At the PBEsol+SOC level, BaIrSnO6 (No. 149) (remark: not the ground state) shows a DOS near EF (about ±0.2 eV) of 0.417 states/eV per atom, a maximum spin magnetic moment on a single atom of 0.924 Bohr magnetons and a maximum absolute local orbital moment of 0.172 Bohr magnetons. According to GFN1-xTB (tight binding), Pb3HgSe4 (P4/mmm) has a lowest optical phonon frequency at Γ (imaginary shown as negative) of 31.45 1/cm. At the r2SCAN level, VWCrRh9 (No. 160) shows a 4d orbital population per Rh atom (occupied states) of 8.2 and a Rh 4d-band center vs. EF (occupied states) of -3.22 eV. According to r2SCAN+rVV10, Cs2TeAt6 (No. 225) has a volume of 47.4 Å^3/atom. According to r2SCAN, TmCoSi2 (Cmcm) has a Tm-5d N(EF) per eV per Tm atom of 0.45, a Co-3d N(EF) per eV per Co atom of 0.63 and a Si-3p N(EF) per eV per Si atom of 0.20. At the r2SCAN+rVV10 shifted to the HSE06 gap level, C6H5O7PSSn2 (No. 2) shows a principal refractive index at 589 nm (21° from a) of 1.77, a refractive index at 589 nm in a direction 13° from the b axis of 1.92 and a n at 589 nm along the indicatrix axis 28° from the crystallographic c axis of 2.00. According to r2SCAN, TlGa(SeO4)2 (C2/m) has an elastic stiffness constant C44 of 15.9 GPa, an elastic stiffness constant C55 of 16.1 GPa, an elastic stiffness constant C66 of 24.3 GPa, an elastic stiffness constant C15 of -9.9 GPa, an elastic stiffness constant C25 of -3.7 GPa and an elastic stiffness constant C35 of -7.5 GPa. At the derived from diffusion Monte Carlo on cohesion (with LDA's fixed nodes) and from the RPA on formation and cohesion (on r2SCAN's orbitals) level, Mg4TeSe3 (R3m) shows a RPA underestimate of E_coh of 0.21 eV atom⁻¹. At the r2SCAN level, BeSnN2 (Pna21) shows a Δa/a0 in percent at a ΔV/V0 of 1% of 0.34, a percent change in lattice parameter b per 1% change in volume of 0.35 and a percentage lattice strain Δc/c at 1% volume dilatation of 0.31. According to r2SCAN, La3AlSn (C2/m) has a D(EF) of 0.55 per eV per atom. According to HSE06, Gd3AlS6 (No. 36) has a theoretical bandgap energy of 3.13 eV. According to r2SCAN+rVV10, amorphous Al61La25Zr14 oxide (remark: a learned potential made the glass) has an ε∞ of 3.46 and a static dielectric constant of 15.7. According to MACE-MPA-0 (machine-learned potential), Ca2Zn2S3O (No. 25) has a ΔEf of -1.42 eV atom⁻¹. According to r2SCAN+rVV10, a PdCoO2(01-12) [R-3m]/AlN(0001)A [P6_3mc] junction, fit 2 (remark: this method failed a lab check: work of separation) has a work of separation of 2.59 J/m². At the r2SCAN level, Zn4SeS3 (P-43m) shows a Zn phonon band center of 149 1/cm, a Se phonon band center of 170 1/cm and a S phonon band center of 272 1/cm. According to r2SCAN+rVV10 with HSE06 band edges, substitutional chlorine on the sulfur site (ClS) in Sr6SeS5 (No. 12) (site 4g at 0 0.33 0, in the growth that favours it most) has a formation energy with the Fermi level at midgap of -1.45 eV.